First-principles data

crystal & space group & case & observed & functional & mean linear thermal expansivity at 300 K [×10⁻⁶ K⁻¹] & Grüneisen coefficient at a temperature of 300 K & molar heat capacity at constant pressure and 300 K [J/(mol K)] & entropy (298.15 K) [J/(mol K)] \\
\hline
sphalerite (ZnS) & - & at 10 GPa & ZnS (cubic (α), F-43m) at ambient pressure: standard entropy = 58 J/(mol K); ZnS (cubic, F-43m) at ambient pressure: linear thermal expansion coefficient = 6.7 10⁻⁶/K; ZnS (sphalerite, F-43m) at ambient pressure: heat capacity = 11 cal/(mol K) (298 K); ZnS (zincblende, F-43m) at ambient pressure: Grüneisen parameter = -0.14 (low-temperature limit, from thermal expansion) & PET-OMAD-S (machine-learned potential) & 1.496 & 0.259 & 43.54 & 56.44 \\
Al3BN4 & P-43m & - & - & PBEsol & 3.417 & 0.925 & 114.64 & 71.584 \\